First-principles data

| Formula | Symmetry | Case | Theory | Remark | Result |
|---|---|---|---|---|---|
| tetragonal silver gold germanide (Ag₂Au₈Ge) | P4/mmm, no. 123 | - | r2SCAN | - | density of states at the Fermi energy 0.29 per eV per atom |
| tetragonal beryllium zinc oxide (BeZn₃O₄) | I4̄2m, no. 121 | - | PBEsol | - | V/N 10.3 Å^3/atom |
| Cs2K2ZnAs2 | R-3m | - | SOGGA | - | C13 4.79 GPa; C33 36.83 GPa; C44 5.10 GPa; Poisson's ratio (Voigt–Reuss–Hill average) 0.275; longitudinal wave speed cL in a polycrystal 2.661 km/s; polycrystalline transverse sound velocity 1.484 km/s |
| orthorhombic niobium nickel boride (NbNiB₃) | Cmcm, no. 63 | - | r2SCAN | - | CIELAB lightness 79; CIELAB red-green coordinate a* -2; CIELAB b* 4; metric chroma C*ab 4 |
| AgPtTeO6 | C2/c | - | r2SCAN | - | second-order elastic constant C11 252 GPa; second-order elastic constant C12 128 GPa; second-order elastic constant C13 67.1 GPa; second-order elastic constant C22 279 GPa; second-order elastic constant C23 65.6 GPa; second-order elastic constant C33 112 GPa |
| orthorhombic Rb-Hg-Pb compound Rb₂HgPb | Cmcm, no. 63 | - | r2SCAN | - | V/N 43.0 Å^3/atom |
| hexagonal CdBaOS | P6₃mc, no. 186 | - | HSE06 | doubtful: it includes the strain energy of another functional's geometry | E_form -1.78 eV atom⁻¹ |
| orthorhombic YNiSO₇H₃ | Pnma, no. 62 | - | r2SCAN+U | - | occupation n_3p per S atom 1.2; barycentre of the filled part of the S 3p band referenced to the valence band edge Ev -7.18 eV; occupation n_2p per O atom 5.0; barycentre of the filled part of the O 2p band referenced to the valence band edge Ev -3.62 eV |
| trigonal Sr-Mg-Pd-Ga compound SrMgPd₂Ga₂ | P3̄m1, no. 164 | - | r2SCAN | metallic, and in good metals electrons carry most of the heat | B/G ratio 2.32; longitudinal wave velocity 4.18 km/s; transverse acoustic velocity 2.18 km/s; vm 2.44 km/s; characteristic Debye temperature Θ 266 K; lower limit of lattice thermal conductivity 0.64 W m-1 K-1 |
| hexagonal La-Pd-Ga compound LaPd₂Ga₃ | P6/mmm, no. 191 | (101̄0) surface, Pd-terminated, with 2 Ga beneath | r2SCAN | - | WF 4.46 eV |
| Ca4Sb2Te | I-42d | - | r2SCAN+rVV10 | - | shear modulus 26.7 GPa; Young's modulus 66.2 GPa; Poisson's ratio σ 0.24; crystallographic density Dx 4.20 g/cm^3; incompressibility K 42.4 GPa; A^U 0.17 |
| orthorhombic BaSeO₄ | Pnma, no. 62 | free holes | r2SCAN with spin–orbit coupling | The holes are so heavy that they may hop rather than move in bands, which the calculation assumes | peak relaxation-time-normalized power factor at 300 K 10 ×10¹⁰ W/(m K² s); peak relaxation-time-normalized power factor at 600 K 13 ×10¹⁰ W/(m K² s); peak relaxation-time-normalized power factor at 900 K 13 ×10¹⁰ W/(m K² s) |
| cubic Mo-Mn-Ru-Al compound MoMnRuAl | F4̄3m, no. 216 | - | r2SCAN | - | average manganese spin moment with its induced spin polarisation included 2.98 μB |
| monoclinic Rh-Sn-Pb compound Rh₁₀SnPb | C2/m, no. 12 | - | PBEsol | - | minimum optical phonon frequency ω_min at the Γ point (imaginary modes negative) 75.57 cm^-1 |
| trigonal lutetium gallium aluminum phosphide (LuGa₃Al₂P₆) | P3m1, no. 156 | - | LDA | - | reciprocal of the direction-averaged inverse hole effective mass 0.356 mₑ |
| orthorhombic thallium lead iodide (TlPbI₃) | Cmcm, no. 63 | - | r2SCAN+rVV10 | without LO-TO splitting | top zone-centre optical mode 110 cm^-1 |